Computed values

Q: What does PBEsol give for TaMo$_2$ (space group Fd$\bar{3}$m)?
A: The lowest optical-branch frequency at the BZ center (negative for an imaginary mode) is 109.0 cm^-1.